compound; space group; functional; result
YCoSi2; Cmcm, no. 63; PET-OMat-S (machine-learned potential); cell volume (Z = 4) 258.5 Å³
LaMnN2; Pmmn; r2SCAN; "volume of the unit cell 107.4 Å³; number of atoms in the cell 8; volume per atom 13.43 Å³"
BeIn2S4; I-42m, no. 121; r2SCAN; "volume of the unit cell 319.6 Å³; number of atoms in the cell 14; volume per atom 22.83 Å³"
InAgO; Cmme, no. 67; MACE-MPA-0 (machine-learned potential); volume of the conventional unit cell (12 atoms) 243.8 Å³
VNiSi; F-43m, no. 216; PBEsol; "conventional cell volume 160.2 Å³; number of formula units Z 4"
Ag4Al; I4/m, no. 87; r2SCAN; unit cell volume (10 atoms) 167.9 Å³
GaAl3P2As2; P3m1, no. 156; PBEsol; "unit cell volume 172.7 Å³; number of formula units Z 1"
MgAs2; Cmce, no. 64; PBEsol; unit cell volume (36 atoms) 768.6 Å³
RuIrCuAg; P4mm, no. 99; PBEsol; volume of the conventional unit cell (4 atoms) 55.62 Å³
Sr2TeSe2; I4/mmm, no. 139; LDA; "unit cell volume 288.9 Å³; number of formula units Z 2"
BaIrAs2; Cmcm, no. 63; r2SCAN; "volume of the conventional unit cell 367.5 Å³; number of atoms in the cell 16"
Cd6SSe2Te3; C2, no. 5; PET-OMAD-S (machine-learned potential); unit cell volume (24 atoms) 581.4 Å³
InGaN2; Cm; PBEsol; "unit cell volume 213.2 Å³; number of formula units Z 4"
Ni2SiO4 spinel; -; r2SCAN; cell volume V (56 atoms) 520.2 Å³
Ca2Nb2O7; Cc, no. 9; r²SCANh; "conventional cell volume (Z = 4) 565.8 Å³; volume per atom 12.86 Å³"
LiMoO2; C2/m, no. 12; r²SCAN+U; unit cell volume (Z = 2) 81.52 Å³